Task: estimate the HSE06 + SOC result for InAlAs (In content 62.5%)/GaAsSb (Sb content 62.5%) (substrate: GaAs0.375Sb0.625(001)).
Answer: conduction band lineup (GaAs0.375Sb0.625 measured from In0.625Al0.375As) 0.130 eV, valence band lineup (In0.625Al0.375As measured from GaAs0.375Sb0.625) -0.633 eV, calculated bandgap of In0.625Al0.375As 1.119 eV and calculated bandgap of GaAs0.375Sb0.625 0.616 eV

Task: estimate the r2SCAN meta-GGA result for Sc2Mg3Ge (Pm, monoclinic).
Answer: mass per unit volume 3.105 g/cm³, mean nearest-neighbour distance 2.973 Å, lattice parameter a 4.310 Å, lattice constant b 4.485 Å, cell length c 6.860 Å and ∠(a, c) of the conventional cell 108.2 °